Simulation summary

When monoclinic strontium bismuth indium oxide Sr2BiInO6 (#14) is calculated with r2SCAN + SOC, the undoped electrical conductivity over relaxation time along the best-conducting direction at 900 K is 0.0012 ×10¹⁸ per Ω m s and the intrinsic conductivity per relaxation time σ/τ at 900 K along the least conductive axis is 0.00086 ×10¹⁸ per Ω m s.

We ran HSE06 + SOC on orthorhombic tin telluride (#62) and found that its intrinsic conductivity per unit relaxation time (σ/τ) at T = 600 K is 0.20 ×10¹⁸ per Ω m s and its intrinsic conductivity per unit relaxation time (σ/τ) at T = 900 K is 1.1 ×10¹⁸ per Ω m s.

We ran r2SCAN + SOC on orthorhombic potassium copper arsenide K2CuAs (#63) (remark: The undoped crystal's own electrons and holes change the coefficient by 10 μV/K or more up to 10¹⁸ per cm³ at 900 K, and the second set's often at heavier doping and lower temperature too. Those values hang on the gap, and on giving electrons and holes the same relaxation time. r2SCAN usually makes a gap too narrow. HSE06 gives these bands a gap of 1.87 eV) and found that its σ_a/τ (undoped, 900 K) is 0.0012 ×10¹⁸ per Ω m s, its intrinsic electrical conductivity in the b direction divided by the relaxation time at 900 K is 0.0013 ×10¹⁸ per Ω m s and its σ_cc/τ at zero doping and T = 900 K is 0.0051 ×10¹⁸ per Ω m s.

When tetragonal RbBa4Sb3O (#140) is calculated with r2SCAN + SOC (remark: The undoped crystal's own electrons and holes change the coefficient by 10 μV/K or more up to 10¹⁸ per cm³ at 900 K, and the second set's often at heavier doping and lower temperature too. Those values hang on the gap, and on giving electrons and holes the same relaxation time. r2SCAN usually makes a gap too narrow. HSE06 gives these bands a gap of 1.51 eV), the σ_a/τ (undoped, 600 K) is 0.00037 ×10¹⁸ per Ω m s, the σ_a/τ (undoped, 900 K) is 0.024 ×10¹⁸ per Ω m s, the σ_cc/τ at zero doping and T = 600 K is 3.8e-05 ×10¹⁸ per Ω m s and the σ_cc/τ at zero doping and T = 900 K is 0.0021 ×10¹⁸ per Ω m s.

When orthorhombic Ag2TeS (#36) is calculated with r2SCAN + SOC (remark: The undoped crystal's own electrons and holes change the coefficient by 10 μV/K or more up to 10²⁰ per cm³ at 300 K, up to 10²⁰ at 600 K and up to 10²¹ at 900 K, and the second set's often at heavier doping and lower temperature too. Those values, of which some even have their sign reversed, hang on the overlap, and on giving electrons and holes the same relaxation time. r2SCAN can close a real gap. HSE06 gives these bands no gap), the σ_cc/τ at zero doping and T = 300 K is 34 ×10¹⁸ per Ω m s, the σ_cc/τ at zero doping and T = 600 K is 35 ×10¹⁸ per Ω m s and the σ_cc/τ at zero doping and T = 900 K is 36 ×10¹⁸ per Ω m s.

When rhombohedral GeAs2Se4 (#166) is calculated with r2SCAN + SOC (remark: The undoped crystal's own electrons and holes change the coefficient by 10 μV/K or more up to 10¹⁸ per cm³ at 600 K and up to 10¹⁹ at 900 K, and the second set's often at heavier doping and lower temperature too. Those values, of which some even have their sign reversed, hang on the gap, and on giving electrons and holes the same relaxation time. r2SCAN usually makes a gap too narrow. HSE06 gives these bands a gap of 0.75 eV), the intrinsic conductivity per unit relaxation time (σ/τ) at T = 300 K is 6.6e-05 ×10¹⁸ per Ω m s, the intrinsic conductivity per unit relaxation time (σ/τ) at T = 600 K is 0.057 ×10¹⁸ per Ω m s and the intrinsic conductivity per unit relaxation time (σ/τ) at T = 900 K is 0.70 ×10¹⁸ per Ω m s.

We ran r2SCAN + SOC on monoclinic Cu2B2SeS3 (#5) and found that its intrinsic conductivity per unit relaxation time (σ/τ) at T = 900 K is 9.1e-05 ×10¹⁸ per Ω m s.

When half-Heusler ZrPdSn is calculated with HSE06 + SOC, the intrinsic conductivity per unit relaxation time (σ/τ) at T = 300 K is 1.9e-05 ×10¹⁸ per Ω m s, the intrinsic conductivity per unit relaxation time (σ/τ) at T = 600 K is 0.025 ×10¹⁸ per Ω m s and the intrinsic conductivity per unit relaxation time (σ/τ) at T = 900 K is 0.35 ×10¹⁸ per Ω m s.

When rhombohedral aluminum tin selenide AlSnSe (#166) is calculated with r2SCAN + SOC (remark: The undoped crystal's own electrons and holes change the coefficient by 10 μV/K or more up to 10²⁰ per cm³ at 300 K, up to 10²⁰ at 600 K and up to 10²¹ at 900 K, and the second set's often at heavier doping and lower temperature too. Those values, of which some even have their sign reversed, hang on the overlap, and on giving electrons and holes the same relaxation time. r2SCAN can close a real gap. HSE06 gives these bands no gap), the intrinsic conductivity per unit relaxation time (σ/τ) at T = 300 K is 58 ×10¹⁸ per Ω m s, the intrinsic conductivity per unit relaxation time (σ/τ) at T = 600 K is 63 ×10¹⁸ per Ω m s and the intrinsic conductivity per unit relaxation time (σ/τ) at T = 900 K is 67 ×10¹⁸ per Ω m s.

We ran HSE06 + SOC on Cu2MgSiTeSe3 (Cm) and found that its undoped electrical conductivity over relaxation time along the best-conducting direction at 900 K is 0.00015 ×10¹⁸ per Ω m s, its undoped σ/τ along the second-best conducting axis at 900 K is 0.00011 ×10¹⁸ per Ω m s and its intrinsic conductivity per relaxation time σ/τ at 900 K along the least conductive axis is 8.4e-05 ×10¹⁸ per Ω m s.

We ran HSE06 + SOC on hexagonal aluminum monoselenide (#194) and found that its σ_a/τ (undoped, 900 K) is 0.00013 ×10¹⁸ per Ω m s and its σ_cc/τ at zero doping and T = 900 K is 0.00028 ×10¹⁸ per Ω m s.

We ran r2SCAN + SOC on Ba2ZrTaS6 (P21/c) (remark: The undoped crystal's own electrons and holes change the coefficient by 10 μV/K or more up to 10²¹ per cm³ at 300 K, up to 10²¹ at 600 K and up to 10²¹ at 900 K, and the second set's often at heavier doping and lower temperature too. Those values, of which some even have their sign reversed, hang on the overlap, and on giving electrons and holes the same relaxation time. r2SCAN can close a real gap. HSE06 gives these bands no gap) and found that its intrinsic conductivity per unit relaxation time (σ/τ) at T = 300 K is 190 ×10¹⁸ per Ω m s, its intrinsic conductivity per unit relaxation time (σ/τ) at T = 600 K is 190 ×10¹⁸ per Ω m s and its intrinsic conductivity per unit relaxation time (σ/τ) at T = 900 K is 190 ×10¹⁸ per Ω m s.

We ran r2SCAN + SOC on ThGa2 (I41/amd) (remark: The undoped crystal's own electrons and holes change the coefficient by 10 μV/K or more up to 10²⁰ per cm³ at 300 K, up to 10²⁰ at 600 K and up to 10²¹ at 900 K, and the second set's often at heavier doping and lower temperature too. Those values hang on the overlap, and on giving electrons and holes the same relaxation time. r2SCAN can close a real gap. HSE06 gives these bands no gap) and found that its intrinsic conductivity per unit relaxation time (σ/τ) at T = 300 K is 29 ×10¹⁸ per Ω m s, its intrinsic conductivity per unit relaxation time (σ/τ) at T = 600 K is 57 ×10¹⁸ per Ω m s and its intrinsic conductivity per unit relaxation time (σ/τ) at T = 900 K is 84 ×10¹⁸ per Ω m s.

We ran HSE06 + SOC on tetragonal copper zinc titanium sulfide Cu2ZnTiS4 (#121) and found that its intrinsic conductivity per unit relaxation time (σ/τ) at T = 900 K is 0.00043 ×10¹⁸ per Ω m s.

When Ba5BiSbO2 (P4/mmm) is calculated with HSE06 + SOC, the intrinsic conductivity per unit relaxation time (σ/τ) at T = 300 K is 3.2e-05 ×10¹⁸ per Ω m s, the intrinsic conductivity per unit relaxation time (σ/τ) at T = 600 K is 0.015 ×10¹⁸ per Ω m s and the intrinsic conductivity per unit relaxation time (σ/τ) at T = 900 K is 0.15 ×10¹⁸ per Ω m s.

When cubic lead(IV) sulfide (#205) is calculated with r2SCAN + SOC (remark: The undoped crystal's own electrons and holes change the coefficient by 10 μV/K or more up to 10¹⁹ per cm³ at 900 K, and the second set's often at heavier doping and lower temperature too. Those values hang on the gap, and on giving electrons and holes the same relaxation time. r2SCAN usually makes a gap too narrow. HSE06 gives these bands a gap of 1.00 eV), the intrinsic conductivity per unit relaxation time (σ/τ) at T = 600 K is 0.011 ×10¹⁸ per Ω m s and the intrinsic conductivity per unit relaxation time (σ/τ) at T = 900 K is 0.21 ×10¹⁸ per Ω m s.